DFT results

compound  symmetry  theory  result
antimony telluroiodide (SbTeI)  C2/m  r2SCAN, averaged at 300 K  ⟨mh*⟩ 0.75 m_0
Cu3TaTe4  P-43m  a calculation of effective masses (r2SCAN on HSE06's structure, without spin-orbit coupling)  ⟨mh*⟩ 0.617 m_0; conduction-band density of states effective mass 2.408 m_0; smallest principal value of the conduction-band effective mass tensor 1.06 m_0; largest principal value of the conduction-band effective mass tensor 1.06 m_0; energy separation to the next conduction band at the CBM 0.53 eV; hole density-of-states effective mass 1.403 m_0
TlNaO₂  R-3m  r2SCAN, averaged at 300 K  ⟨mh*⟩ 2.75 m_0
ordered Hg₀.₅Cd₀.₅SiAs₂  I-4  a calculation of effective masses (r2SCAN on HSE06's structure, without spin-orbit coupling)  ⟨mh*⟩ 0.26 m_0; conduction-band density of states effective mass 0.06 m_0; smallest principal value of the conduction-band effective mass tensor 0.05 m_0; largest principal value of the conduction-band effective mass tensor 0.06 m_0; energy separation to the next conduction band at the CBM 0.87 eV; hole density-of-states effective mass 0.30 m_0
MgSr₃Ge₂O₈  P2₁/c  r2SCAN, averaged at 300 K  ⟨mh*⟩ 8.63 m_0
Sr2SnGeO6  I4/m  r2SCAN, averaged at 300 K  ⟨mh*⟩ 1.71 m_0
Cr₂CsNS₂  Pmm2  r2SCAN+rVV10, averaged at 300 K  ⟨mh*⟩ 4.80 m_0
CaAl2P2  R-3m  r2SCAN+rVV10, averaged at 300 K  ⟨mh*⟩ 0.26 m_0
ordered GaSe₀.₇₅S₀.₂₅  R3m  r2SCAN+rVV10, averaged at 300 K  ⟨mh*⟩ 0.41 m_0
NbS₂Br₂  P-1  r2SCAN+rVV10, averaged at 300 K  ⟨mh*⟩ 2.87 m_0
La2FeN3  Immm  r2SCAN, averaged at 300 K  ⟨mh*⟩ 1.37 m_0
YOI  P4/nmm  r2SCAN, averaged at 300 K  ⟨mh*⟩ 0.70 m_0